Formula & Symmetry & Case & Functional & Surface ionization energy [eV] \\
\hline
(11-20) KPrTe$_2$ surface & R-3m, no. 166 & slab thickness = 4.6 Å & GGA-PBEsol & 4.17 \\